Calculated properties

r2SCAN meta-GGA run on LiLaW2O8 (space group P1) finished: volumetric mass density = 6.51 g/cm^3, energy relative to competing phases = 20 meV atom⁻¹, cohesive energy Ec = 6.41 eV/atom
r²SCAN+rVV10 run on BaP3 (space group C2/m) finished: volumetric mass density = 3.89 g/cm^3, energy relative to competing phases = -41 meV atom⁻¹, cohesive energy Ec = 4.07 eV/atom
r2SCAN meta-GGA run on CoB (space group Pnma) finished: volumetric mass density = 7.67 g/cm^3, energy relative to competing phases = -136 meV atom⁻¹, cohesive energy Ec = 5.75 eV/atom, DOS at the Fermi level = 0.11 per eV per atom [lab value: density = 7.32 g/cm³ (theoretical density)]
r2SCAN meta-GGA run on AlOF (space group Pnma) finished: volumetric mass density = 3.41 g/cm^3, energy relative to competing phases = 75 meV atom⁻¹, cohesive energy Ec = 5.92 eV/atom
r2SCAN meta-GGA run on VCo3Ni (space group Cm) finished: volumetric mass density = 8.58 g/cm^3, energy relative to competing phases = 59 meV atom⁻¹, cohesive energy Ec = 4.74 eV/atom, DOS at the Fermi level = 0.81 per eV per atom
DFT (PBE) run on Ba2NiSi3 (space group P-62m) finished: volumetric mass density = 4.29 g/cm^3, energy relative to competing phases = 127 meV atom⁻¹, cohesive energy Ec = 4.07 eV/atom, DOS at the Fermi level = 0.70 per eV per atom
r2SCAN meta-GGA run on CuGaI4 (space group I-4) finished: volumetric mass density = 4.69 g/cm^3, energy relative to competing phases = -28 meV atom⁻¹, cohesive energy Ec = 2.44 eV/atom
r2SCAN meta-GGA run on Be4UN4 (space group P-3m1) finished: volumetric mass density = 7.13 g/cm^3, energy relative to competing phases = 328 meV atom⁻¹, cohesive energy Ec = 5.42 eV/atom, DOS at the Fermi level = 0.23 per eV per atom